{"compound": "B4C4Lu6O22", "space_group": "P21/c", "system": "compare: mixture", "method": "DFT-PBEsol", "PBEsol equilibrium volume [A^3/atom]": 12.30, "energy of formation ΔEf (GGA-PBEsol) [eV per atom]": -2.641}
{"compound": "Mo2NbSi6", "space_group": "Fmmm", "method": "r²SCAN+rVV10", "planar-surface αs [%]": 55, "Q_LSP (−ε′/ε″) at 1550 nm": 0.00, "optical reflectance for 1550 nm light [%]": 43, "polarization-dependent reflectance difference (1550 nm) [points]": 12}